Sr2LaRuO6 in P-1 / DFT-PBEsol / cell volume V (10 atoms): 144.9 Å³ / volume per atom: 14.49 Å³
CaScTiPt2 in I-4m2, no. 119 / SCAN+rVV10 / unit-cell volume: 207.0 Å³ / number of formula units Z: 2
AgCuNiSn in F-43m, no. 216 / MACE-MPA-0 (machine-learned potential) / unit cell volume (Z = 4): 246.3 Å³
K2Na2Bi2Si2O7(CO3)2 in C2, no. 5 / r²SCAN+rVV10 / conventional cell volume: 617.8 Å³ / number of formula units Z: 2
Co2PdNi3 in C2/m, no. 12 / DFT-r2SCAN / unit cell volume (12 atoms): 137.1 Å³ / volume per atom: 11.43 Å³
PbGa2Br4 in Cmmm, no. 65 / r²SCAN+rVV10 / unit cell volume (Z = 2): 467.2 Å³
Hg2TeSe in P-4m2 / PET-OMAD-S (machine-learned potential) / unit cell volume: 126.9 Å³ / number of atoms in the cell: 4
Nb12CrGa5C6 in P-62m / DFT-r2SCAN / unit cell volume (Z = 1): 348.5 Å³
SrZnGe in P6_3/mmc, no. 194 / DFT-r2SCAN / conventional cell volume: 146.6 Å³ / number of atoms in the cell: 6 / volume per atom: 24.44 Å³
K2Ba2OTe2 in I4/mmm, no. 139 / r²SCAN+rVV10 / volume of the conventional unit cell (14 atoms): 467.3 Å³
Cs2PbZn2S4 in C2/m / r²SCAN+rVV10 / conventional cell volume (Z = 2): 488.7 Å³
Y2O3 in Pbcn, no. 60 / SevenNet-l3i5 (machine-learned potential) / unit cell volume (20 atoms): 289.7 Å³ / volume per atom: 14.49 Å³
BeCo in Pm-3m, no. 221 / DFT-PBEsol / unit cell volume (Z = 1): 16.89 Å³
In3Te4 in R-3m / PBE+D3(BJ) / volume of the conventional unit cell (hexagonal axes, 21 atoms): 634.6 Å³ / volume per atom: 30.22 Å³
Pt2AgZn in R-3m / DFT-r2SCAN / cell volume V (hexagonal axes): 183.2 Å³ / number of formula units Z: 3 / volume per atom: 15.27 Å³
Co4Al3Ge in P4/mmm, no. 123 / MACE-MPA-0 (machine-learned potential) / conventional cell volume: 93.01 Å³ / number of formula units Z: 1 / volume per atom: 11.63 Å³
Cr2TiSnO8 in Imm2 / r²SCAN+U / unit-cell volume (Z = 2): 249.4 Å³ / volume per atom: 10.39 Å³
CuAu-type PtNi / DFT-PBEsol / unit cell volume: 25.47 Å³ / number of formula units Z: 1
SrPtSn in P4/nmm, no. 129 / SevenNet-l3i5 (machine-learned potential) / volume of the unit cell: 168.8 Å³ / number of atoms in the cell: 6
Bi2Sb2Se3Te3 in P2/m, no. 10 / DFT (LDA) / unit-cell volume: 293.4 Å³ / number of formula units Z: 1
Cs2Ta(O2)F5 in P1, no. 1 / r²SCAN+rVV10 / unit cell volume: 180.6 Å³ / number of atoms in the cell: 10
α-AlF3 in R-3c, no. 167 / PET-MAD-S 1.6+D3(BJ) (machine-learned potential) / unit-cell volume (hexagonal axes): 252.0 Å³ / number of formula units Z: 6
NaWO3 in Im-3 / DFT-r2SCAN / cell volume (40 atoms): 459.2 Å³
NiP2Se7 in C2, no. 5 / r²SCAN+rVV10 / unit cell volume: 475.0 Å³ / number of atoms in the cell: 20